First-principles data

## Bi2ZnCrO6 (Cm, #8)
r2SCAN+U results
electron DOS mass mde: 8.3 mₑ
conduction band effective density of states Nc at 300 K: 6e+20 per cm³
energy separation to the next conduction band of the same spin: 1.25 eV
hole effective mass mh*: 6.2 mₑ
effective hole mass for density of states calculations: 7.4 mₑ
valence-band effective DOS at 300 K: 5e+20 per cm³